Calculated properties

When tetragonal Ga1 Ni9 Ti2 (space group P4/mmm) is calculated with r2SCAN, the principal EFG component V_zz at the Ti site is 0.27 ×10²¹ V/m², the quadrupole asymmetry parameter for titanium is 0.00, the magnitude of the Ti quadrupole coupling constant is 1.62 MHz, the maximum titanium nuclear quadrupole resonance (NQR) frequency is 0.348 MHz, the principal EFG component V_zz at the Ga site is 0.19 ×10²¹ V/m² and the quadrupole asymmetry parameter for gallium is 0.00.
When monoclinic Ge1 Ni3 S2 Se2 (space group C2) is calculated with r2SCAN, the principal EFG component V_zz at the S site is 10.4 ×10²¹ V/m², the quadrupole asymmetry parameter for sulfur is 0.07, the magnitude of the S quadrupole coupling constant is 17.5 MHz and the maximum sulfur nuclear quadrupole resonance (NQR) frequency is 8.77 MHz.
When Ac2SeS2 (space group P-3m1) is calculated with r²SCAN+rVV10, the principal EFG component V_zz at the Ac site is 14.5 ×10²¹ V/m², the quadrupole asymmetry parameter for actinium is 0.00, the principal EFG component V_zz at the Se site is -4.30 ×10²¹ V/m², the quadrupole asymmetry parameter for selenium is 0.00, the principal EFG component V_zz at the S site is 0.46 ×10²¹ V/m² and the quadrupole asymmetry parameter for sulfur is 0.00.
When monoclinic Ag3 Au2 Ca1 (space group C2/m) is calculated with r2SCAN, the principal EFG component V_zz at the Ca site is 1.40 ×10²¹ V/m², the quadrupole asymmetry parameter for calcium is 0.13, the magnitude of the Ca quadrupole coupling constant is 1.38 MHz and the maximum calcium nuclear quadrupole resonance (NQR) frequency is 0.296 MHz.
We ran r²SCAN+rVV10 on Na2LaInCl6 (space group R3) and found that its principal EFG component V_zz at the La site is 2.77 ×10²¹ V/m², its quadrupole asymmetry parameter for lanthanum is 0.00, its magnitude of the La quadrupole coupling constant is 13.8 MHz, its maximum lanthanum nuclear quadrupole resonance (NQR) frequency is 2.96 MHz, its principal EFG component V_zz at the In site is 2.54 ×10²¹ V/m² and its quadrupole asymmetry parameter for indium is 0.00.
When orthorhombic Ni2 P1 Si1 (space group Pmmn) is calculated with r2SCAN, the principal EFG component V_zz at the Ni site is -2.96 ×10²¹ V/m², the quadrupole asymmetry parameter for nickel is 0.13, the magnitude of the Ni quadrupole coupling constant is 11.6 MHz, the maximum nickel nuclear quadrupole resonance (NQR) frequency is 5.81 MHz, the principal EFG component V_zz at the Si site is 2.13 ×10²¹ V/m² and the quadrupole asymmetry parameter for silicon is 0.15.
We ran r²SCAN+rVV10 on monoclinic Ge1 Te3 Tl1 V1 (space group P21/m) and found that its principal EFG component V_zz at the V site is 2.61 ×10²¹ V/m², its quadrupole asymmetry parameter for vanadium is 0.47, its magnitude of the V quadrupole coupling constant is 3.28 MHz and its maximum vanadium nuclear quadrupole resonance (NQR) frequency is 0.686 MHz.
We ran r2SCAN on orthorhombic Au1 Ba2 Zn1 (space group Amm2) and found that its principal EFG component V_zz at the Zn site is 3.71 ×10²¹ V/m², its quadrupole asymmetry parameter for zinc is 0.79, its magnitude of the Zn quadrupole coupling constant is 10.9 MHz and its maximum zinc nuclear quadrupole resonance (NQR) frequency is 3.00 MHz.
We ran r²SCAN+rVV10 on monoclinic Hf1 Nb1 Te4 (space group C2/m) and found that its principal EFG component V_zz at the Hf site is -14.8 ×10²¹ V/m², its quadrupole asymmetry parameter for hafnium is 0.29, its magnitude of the Hf quadrupole coupling constant is 1206 MHz, its maximum hafnium nuclear quadrupole resonance (NQR) frequency is 256 MHz, its principal EFG component V_zz at the Nb site is -6.57 ×10²¹ V/m² and its quadrupole asymmetry parameter for niobium is 0.52.
We ran r²SCAN+rVV10 on tetragonal Au1 Ga2 Se4 (space group P-42m) and found that its principal EFG component V_zz at the Ga site is 1.84 ×10²¹ V/m², its quadrupole asymmetry parameter for gallium is 0.23, its magnitude of the Ga quadrupole coupling constant is 7.63 MHz, its maximum gallium nuclear quadrupole resonance (NQR) frequency is 3.85 MHz, its principal EFG component V_zz at the Se site is -11.3 ×10²¹ V/m² and its quadrupole asymmetry parameter for selenium is 0.30.
We ran r2SCAN on monoclinic Au1 Cs1 F6 Rb1 (space group Cm) and found that its principal EFG component V_zz at the Cs site is -1.71 ×10²¹ V/m², its quadrupole asymmetry parameter for cesium is 0.19, its magnitude of the Cs quadrupole coupling constant is 0.142 MHz, its maximum cesium nuclear quadrupole resonance (NQR) frequency is 0.030 MHz, its principal EFG component V_zz at the Rb site is 0.85 ×10²¹ V/m² and its quadrupole asymmetry parameter for rubidium is 0.01.
When tetragonal Mn1 Si1 Ta4 (space group P4/mcc) is calculated with r2SCAN, the principal EFG component V_zz at the Ta site is 10.9 ×10²¹ V/m², the quadrupole asymmetry parameter for tantalum is 0.42, the magnitude of the Ta quadrupole coupling constant is 835 MHz, the maximum tantalum nuclear quadrupole resonance (NQR) frequency is 176 MHz, the principal EFG component V_zz at the Mn site is -2.79 ×10²¹ V/m² and the quadrupole asymmetry parameter for manganese is 0.00.
When CsRbSnSe2S (space group C2/m) is calculated with r²SCAN+rVV10, the principal EFG component V_zz at the Cs site is 5.43 ×10²¹ V/m², the quadrupole asymmetry parameter for cesium is 0.24, the magnitude of the Cs quadrupole coupling constant is 0.450 MHz, the maximum cesium nuclear quadrupole resonance (NQR) frequency is 0.096 MHz, the principal EFG component V_zz at the Rb site is 1.63 ×10²¹ V/m² and the quadrupole asymmetry parameter for rubidium is 0.23.
When HfNb3Mo2 (space group P4/mmm) is calculated with r2SCAN, the principal EFG component V_zz at the Hf site is -2.93 ×10²¹ V/m², the quadrupole asymmetry parameter for hafnium is 0.00, the magnitude of the Hf quadrupole coupling constant is 239 MHz and the maximum hafnium nuclear quadrupole resonance (NQR) frequency is 51.2 MHz.
We ran r2SCAN on orthorhombic Ca1 Ge2 Ni1 (space group Immm) and found that its principal EFG component V_zz at the Ni site is -4.34 ×10²¹ V/m², its quadrupole asymmetry parameter for nickel is 0.07, its magnitude of the Ni quadrupole coupling constant is 17.0 MHz and its maximum nickel nuclear quadrupole resonance (NQR) frequency is 8.51 MHz.
We ran r2SCAN on Mg3Pt2Ga (space group Ibam) and found that its principal EFG component V_zz at the Ga site is -2.64 ×10²¹ V/m², its quadrupole asymmetry parameter for gallium is 0.32, its magnitude of the Ga quadrupole coupling constant is 10.9 MHz and its maximum gallium nuclear quadrupole resonance (NQR) frequency is 5.55 MHz.